Simulation summary

cubic perovskite CsHgF3 was studied in DFT-PBE, where its volume of the conventional unit cell equals 103.2 Å³ and its number of formula units Z equals 1.
MgHgZnTe3 (space group Cm) was studied in DFT-PBEsol, where its unit cell volume (12 atoms) equals 382.3 Å³.
Within r2SCAN+U, NaV2O5 (space group Pmmn) is found to have a unit cell volume (Z = 2) of 194.6 Å³.
La3AlSb5 (space group P63/mcm) was studied in r2SCAN+rVV10, where its unit cell volume equals 504.7 Å³ and its number of formula units Z equals 2.
Co2RuAl2 (space group C2/m) was studied in SevenNet-0 (machine-learned potential), where its unit cell volume equals 131.2 Å³ and its number of atoms in the cell equals 10.
Within r2SCAN+rVV10, ordered InSb0.75P0.25 (space group Cm) is found to have a cell volume V of 515.3 Å³ and a number of atoms in the cell of 16.
Within DFT-HSE06, Ba2CuO3 (space group Immm) is found to have a cell volume of 203.8 Å³ and a number of atoms in the cell of 12.
Ga3B2Sb5 (space group Imm2) was studied in PET-MAD-S 1.6+D3(BJ) (machine-learned potential), where its unit cell volume (Z = 2) equals 473.1 Å³ and its volume per atom equals 23.66 Å³.